Simulation summary

r2SCAN+U run on Fe₂WO₆ [Pnnm, #58] finished: energy offset ΔE to the next same-spin valence band = 0.21 eV
DFT (r2SCAN) run on NaPt(SO4)2 [C2/m] finished: hole effective mass along [010] = 4.2 m_e, hole effective mass along the a axis = 11 m_e
r2SCAN+rVV10 with HSE06 band edges run on F-43m BP(110) on Pm-3m SrTiO3(110) finished: valence band offset ΔEv (positive if lower in SrTiO₃) = 2.76 eV, conduction band offset ΔEc (positive if lower in SrTiO₃) = 1.38 eV
r2SCAN+rVV10 run on La4PtSe2S [P2/m] finished: Se 4p orbital occupancy per atom = 4.5, normalized first moment of the occupied Se 4p projected density of states about EF = -4.08 eV, S 3p orbital occupancy per atom = 4.5, normalized first moment of the occupied S 3p projected density of states about EF = -4.41 eV
r2SCAN+rVV10 with HSE06 band edges run on Pd₃P₂S₈ [P3̄m1, #164], As on the S site (AsS), 6i site at (0.18, 0.82, 0.19) finished: spectral width of the emission at T = 300 K (e⁻ capture, initial q = 0) = 0.32 eV
r2SCAN+U run on CaLaTi₂O₆ [Pc, #7] finished: Curie temperature = 15 K, TMF = 21 K, Curie–Weiss temperature = 21 K, bandwidth of spin-wave excitations = 20 meV, spin wave stiffness D = 46 meV Å², exchange stiffness A = 0.16 pJ/m
DFT (r2SCAN) run on Zr₃NiIr₂Zn₃ [P6̄2m, #189] finished: E_form = -0.7 eV atom⁻¹
HISS run on Ni3SnN [Pm-3m] finished: lowest optical phonon frequency at Γ (imaginary shown as negative) = 78.89 1/cm
r2SCAN with spin–orbit coupling run on La₂SiO₅ [C2/c, #15], holes finished: 600 K Seebeck coefficient when doped to 1e+18 carriers per cubic centimeter = 712 μV/K, 600 K Seebeck coefficient when doped to 1e+19 carriers per cubic centimeter = 514 μV/K, 600 K Seebeck coefficient when doped to 1e+20 carriers per cubic centimeter = 316 μV/K, 600 K Seebeck coefficient when doped to 1e+21 carriers per cubic centimeter = 119 μV/K
DFT (r2SCAN) run on BaTm2ZnO5 [Pnma] finished: one-dimensional rms displacement of Ba atoms at 0 K = 0.036 Å, one-dimensional rms displacement of Tm atoms at 0 K = 0.029 Å, one-dimensional rms displacement of Zn atoms at 0 K = 0.039 Å, one-dimensional rms displacement of O atoms at 0 K = 0.057 Å
DFT (PBEsol) run on ordered Ge₀.₂₅Si₀.₇₅ [P4̄m2, #115], (001)-plane biaxial strain: -1.5% finished: lowest optical phonon frequency at Γ (imaginary shown as negative) = 111.2 1/cm, lattice thermal conductivity at 300 K, averaged over x, y and z = 73.17 W m-1 K-1, 300 K lattice thermal conductivity (LTC) transverse to the c axis = 74.91 W m-1 K-1, phonon thermal conductivity along the c-axis at 300 K = 69.70 W m-1 K-1, isotropic average of the lattice thermal conductivity tensor at 300 K in the absence of isotopic disorder = 80.73 W m-1 K-1 [experimental value: Ge0.25Si0.75 (alloy, amorphous): thermal conductivity = 0.76 W/(m K) (film, differential 3-omega), thermal conductivity = 0.76 W/(m K) (298 K, cross-plane, sputtered film), thermal conductivity = 0.76 W/(m K) (298 K, sputtered film, out-of-plane)]
PBE+D3 run on Na2Ti2Sb2O [I4/mmm] finished: Ti spin magnetic moment ms = 0.24 μ_B
DFT (PBEsol) run on Na2CdSnSTe3 [Cm] finished: volume = 32 A^3/atom
r2SCANh run on MnRu₁₅ZnGe₁₅ [R3, #146] finished: volume = 14 A^3/atom
DFT (r2SCAN) run on SrCaNi₄Ge₂ [P6̄m2, #187] finished: elastic constant C11 = 204 GPa, elastic constant C12 = 80.5 GPa, elastic constant C13 = 24.7 GPa, elastic constant C33 = 116 GPa, elastic constant C44 = 17.4 GPa
r2SCAN+rVV10 run on C₁₀H₁₄LiN₅O₃ [P1̄, #2] finished: formation energy relative to the convex hull = 320 meV atom⁻¹, cohesion energy = 4.55 eV atom⁻¹, ρ = 1.33 g/cc